Calculated properties

## PdMn3Nb2 (Ama2, orthorhombic)
r²SCAN results
mean net atomic charge of Nb from Bader analysis: 0.71 e
mean net atomic charge of Mn from Bader analysis: -0.03 e
mean net atomic charge of Pd from Bader analysis: -1.33 e

## ScMg2Rh2 (Cmmm)
r²SCAN results
mean net atomic charge of Sc from Bader analysis: 1.56 e
mean net atomic charge of Mg from Bader analysis: 1.29 e
mean net atomic charge of Rh from Bader analysis: -2.07 e

## Pd5Zn4In (P4/mmm)
r²SCAN results
mean net atomic charge of Pd from Bader analysis: -0.50 e
mean net atomic charge of Zn from Bader analysis: 0.48 e
mean net atomic charge of In from Bader analysis: 0.60 e

## Mg2Pd (Fd-3m)
r²SCAN results
mean net atomic charge of Mg from Bader analysis: 1.46 e
mean net atomic charge of Pd from Bader analysis: -2.91 e

## C12H13NOS (P21)
r2SCAN+rVV10 results
mean net atomic charge of C from Bader analysis: 0.14 e
mean net atomic charge of H from Bader analysis: 0.05 e
mean net atomic charge of O from Bader analysis: -1.23 e
mean net atomic charge of N from Bader analysis: -1.30 e
mean net atomic charge of S from Bader analysis: 0.15 e

## La2Rh4ZnSb3 (P-4m2)
r²SCAN results
mean net atomic charge of La from Bader analysis: 1.60 e
mean net atomic charge of Rh from Bader analysis: -0.84 e
mean net atomic charge of Zn from Bader analysis: 0.23 e
mean net atomic charge of Sb from Bader analysis: -0.02 e

## Zn2CuCs3F9 (C2/m, monoclinic)
r2SCAN+U results
mean net atomic charge of Cs from Bader analysis: 0.92 e
mean net atomic charge of Cu from Bader analysis: 1.43 e
mean net atomic charge of Zn from Bader analysis: 1.50 e
mean net atomic charge of F from Bader analysis: -0.80 e

## MgCu3Zn3 (P63/m)
r²SCAN results
mean net atomic charge of Mg from Bader analysis: 1.58 e
mean net atomic charge of Cu from Bader analysis: -0.50 e
mean net atomic charge of Zn from Bader analysis: -0.02 e

## In2ZnCsBr5 (I4/mcm, tetragonal)
r2SCAN+rVV10 results
mean net atomic charge of Cs from Bader analysis: 0.84 e
mean net atomic charge of Zn from Bader analysis: 1.00 e
mean net atomic charge of In from Bader analysis: 0.75 e
mean net atomic charge of Br from Bader analysis: -0.67 e

## Sc7Te (Cmcm)
r²SCAN results
mean net atomic charge of Sc from Bader analysis: 0.33 e
mean net atomic charge of Te from Bader analysis: -1.88 e

## Cs2LiCdSb2 (Ibam)
r2SCAN+rVV10 results
mean net atomic charge of Cs from Bader analysis: 0.68 e
mean net atomic charge of Li from Bader analysis: 0.87 e
mean net atomic charge of Cd from Bader analysis: 0.22 e
mean net atomic charge of Sb from Bader analysis: -1.22 e

## ULi2Rb3Br9 (P-3m1, trigonal)
r2SCAN+U results
mean net atomic charge of Rb from Bader analysis: 0.89 e
mean net atomic charge of Li from Bader analysis: 0.91 e
mean net atomic charge of U from Bader analysis: 2.24 e
mean net atomic charge of Br from Bader analysis: -0.75 e

## C14H15BrN2O4 (P21, monoclinic)
r2SCAN+rVV10 results
mean net atomic charge of C from Bader analysis: 0.43 e
mean net atomic charge of H from Bader analysis: 0.10 e
mean net atomic charge of O from Bader analysis: -1.21 e
mean net atomic charge of N from Bader analysis: -1.28 e
mean net atomic charge of Br from Bader analysis: -0.10 e

## C14H18BrClN2 (P-1, triclinic)
r2SCAN+rVV10 results
mean net atomic charge of C from Bader analysis: 0.08 e
mean net atomic charge of H from Bader analysis: 0.10 e
mean net atomic charge of N from Bader analysis: -1.08 e
mean net atomic charge of Br from Bader analysis: -0.12 e
mean net atomic charge of Cl from Bader analysis: -0.76 e

## NpU3Tl2O12 (R-3m, rhombohedral)
r2SCAN+U results
mean net atomic charge of Tl from Bader analysis: 0.83 e
mean net atomic charge of U from Bader analysis: 3.06 e
mean net atomic charge of Np from Bader analysis: 2.62 e
mean net atomic charge of O from Bader analysis: -1.12 e

## C12H16N2O5 (P-1, triclinic)
r2SCAN+rVV10 results
mean net atomic charge of C from Bader analysis: 0.50 e
mean net atomic charge of H from Bader analysis: 0.19 e
mean net atomic charge of O from Bader analysis: -1.25 e
mean net atomic charge of N from Bader analysis: -1.33 e